AgSrSF (P4/nmm, no. 129) by HSE06 -> unit-cell volume (8 atoms) 152.0 Å³, volume per atom 19.00 Å³
nickelphosphide (Ni$_{3}$P) by r2SCAN -> unit-cell volume (Z = 8) 340.2 Å³
Co$_{3}$ZnTe$_{4}$O$_{12}$ (P-1, no. 2) by HSE06 (remark: not the ground state) -> unit-cell volume (20 atoms) 243.0 Å³
ZnAl$_{2}$Mo$_{3}$V$_{6}$ (Immm, no. 71) by MACE-MPA-0 (machine-learned potential) -> unit-cell volume 338.2 Å³, number of formula units Z 2
Hf$_{2}$LaKO$_{6}$ (I-42m, no. 121) by PBE -> unit-cell volume 276.2 Å³, number of formula units Z 2
La3SiN (Pnma) by r2SCAN -> unit-cell volume (Z = 4) 505.4 Å³
Sc$_{4}$AsTeSe$_{3}$ (Cm, no. 8) by PBEsol -> unit-cell volume (18 atoms) 404.8 Å³
Mo$_{3}$CrZrTi (R3m, no. 160) by PET-OMat-S (machine-learned potential) -> unit-cell volume (hexagonal axes, Z = 3) 303.1 Å³
Si$_{3}$Ge$_{2}$Sn (Imm2, no. 44) by PBEsol -> unit-cell volume 276.9 Å³, number of atoms in the cell 12, volume per atom 23.08 Å³
Y3GeSe2 (P-3m1) by r2SCAN -> unit-cell volume (Z = 1) 148.6 Å³, volume per atom 24.77 Å³
RbKTl2Au4Te4 (C2/m) by PBEsol -> unit-cell volume (24 atoms) 724.3 Å³
TlAu2Sb (R-3m) by BEEF-vdW -> unit-cell volume (hexagonal axes) 321.4 Å³, number of atoms in the cell 12
CsCl-type AlRu by PBEsol -> unit-cell volume 26.35 Å³, number of formula units Z 1, volume per atom 13.18 Å³
Fe2SiO4 (Pnma) by PBE+U -> unit-cell volume (Z = 4) 319.8 Å³, volume per atom 11.42 Å³
MoCoSr$_{2}$O$_{6}$ (P-1, no. 2) by r²SCAN+U -> unit-cell volume (10 atoms) 123.8 Å³, volume per atom 12.38 Å³
Sn$_{3}$SiO$_{8}$ (Immm, no. 71) by r2SCAN -> unit-cell volume 264.3 Å³, number of atoms in the cell 24
Pd3Zn23 (P-6) by r2SCAN -> unit-cell volume 363.2 Å³, number of atoms in the cell 26, volume per atom 13.97 Å³
Au$_{2}$BaSb$_{2}$ (P2$_{1}$/m, no. 11) by r2SCAN -> unit-cell volume 267.9 Å³, number of formula units Z 2, volume per atom 26.79 Å³
Fe$_{2}$SrKI$_{8}$ (P1, no. 1) by r²SCAN+U+rVV10 -> unit-cell volume 489.0 Å³, number of atoms in the cell 12
K$_{3}$CsSe$_{2}$ (P-4m2, no. 115) by PET-MAD-S 1.6 (machine-learned potential) -> unit-cell volume 245.8 Å³, number of formula units Z 1
CuKTe (Cmcm, no. 63) by PBE -> unit-cell volume 417.1 Å³, number of formula units Z 4
trigonal Te (P3$_{2}$21, no. 154) by r²SCAN+D3(BJ)-ATM -> unit-cell volume 104.1 Å³, number of atoms in the cell 3
Al$_{3}$InAs$_{2}$Sb$_{2}$ (Cm, no. 8) by PET-MAD-S 1.6 (machine-learned potential) -> unit-cell volume (16 atoms) 438.6 Å³
VWN$_{2}$ (C2/c, no. 15) by r2SCAN -> unit-cell volume 300.3 Å³, number of atoms in the cell 32, volume per atom 9.383 Å³